DFT results

BaPbScNbO6 (R3) by SevenNet-0 (machine-learned potential) → volume of the unit cell (hexagonal axes, 30 atoms) 429.4 Å³
pyrite-type rhodium ditelluride by PET-OMAD-S (machine-learned potential) → volume of the unit cell 268.2 Å³, number of atoms in the cell 12, volume per atom 22.35 Å³
La2Ni2O5 (Imm2) by r2SCAN+U → volume of the unit cell (Z = 2) 243.5 Å³
AsTe2Zn3 (No. 36) by r2SCAN → volume of the unit cell 627.4 Å³, number of atoms in the cell 24
Hg2Te3Zn (No. 9) by PET-MAD-S 1.6 (machine-learned potential) → volume of the unit cell (24 atoms) 790.4 Å³
CrGa8Lu2 (No. 123) by PBE → volume of the unit cell (Z = 1) 201.3 Å³
TaRuRh2 (Cmcm) by rVV10 → volume of the unit cell 241.7 Å³, number of atoms in the cell 16, volume per atom 15.11 Å³
Cs2AgCrCl6 (Fm-3m) by r2SCAN+U+rVV10 → volume of the unit cell (Z = 4) 1045 Å³
L21 AlHfPd2 by HSEsol → volume of the unit cell 255.2 Å³, number of formula units Z 4
C3Si4Sn (No. 156) by MACE-MPA-0 (machine-learned potential) → volume of the unit cell (Z = 1) 106.9 Å³
AgAuBaGa2 (No. 44) by r2SCAN → volume of the unit cell (Z = 2) 232.1 Å³
Co4Ge3Mn3Rh2 (No. 164) by r2SCAN → volume of the unit cell (12 atoms) 148.4 Å³, volume per atom 12.37 Å³
SbB2P3 (Cmcm) by PET-OMat-S (machine-learned potential) → volume of the unit cell (Z = 4) 473.1 Å³, volume per atom 19.71 Å³
AgAl3 (No. 139) by EAM (force field) → volume of the unit cell 133.7 Å³, number of atoms in the cell 8, volume per atom 16.72 Å³
Au2HgS3SeSi (No. 8) by PBEsol → volume of the unit cell (16 atoms) 354.3 Å³
aluminum monoselenide (No. 12) by r2SCAN+D4 → volume of the unit cell (8 atoms) 212.6 Å³, volume per atom 26.58 Å³